First-principles data

- Pt(001) on TiO2-ended BaTiO3(001) (cubic perovskite structure): r2SCAN+rVV10 with HSE06 band edges electron Schottky barrier 0.41 eV
- Au on diamond(111): r2SCAN with HSE06 band edges (remark: this method failed its lab check) electron Schottky barrier 3.90 eV, hole Schottky barrier 1.39 eV; vs measured: Au on C (diamond): Schottky barrier for holes = 1.7 eV (single crystal, (100) face, synthetic B-doped, chemically cleaned surface, C-V)
- MgIr₂/4H-SiC(0001) Schottky junction: r2SCAN with HSE06 band edges (remark: this method failed its lab check) electron Schottky barrier 1.62 eV, hole Schottky barrier 1.52 eV
- PdGa5 on AlGaSb2(110): r2SCAN with HSE06 band edges (remark: this method failed its lab check) electron Schottky barrier 0.46 eV, hole Schottky barrier 0.39 eV
- amorphous Al0.6Hf0.4O1.46N0.16 on 4H-SiC: r2SCAN with hybrid band edges (remark: a learned potential made the glass; this method failed a lab check: barrier for electrons) electron tunneling barrier 0.923 eV
- Bi/AlGaSb₂(001) Schottky junction: r2SCAN with HSE06 band edges (remark: this method failed a lab check: a barrier's change between two contacts on one III–V crystal; this method failed a lab check: a barrier's change between two nitrides or other such compounds on Si or Ge) electron Schottky barrier 0.56 eV, hole Schottky barrier 0.29 eV
- PdIn/ZnS(001) Schottky junction: r2SCAN with HSE06 band edges (remark: this method failed a lab check: a barrier's change between two contacts on one III–V crystal; this method failed a lab check: a barrier's change between two nitrides or other such compounds on Si or Ge) electron Schottky barrier 1.48 eV, hole Schottky barrier 1.88 eV
- Ag(111)/monolayer SnSe junction: r2SCAN+rVV10 with HSE06 band edges (remark: this method failed a lab check: a barrier's change between two contacts, against spectra) electron Schottky barrier 0.671 eV, hole Schottky barrier 0.874 eV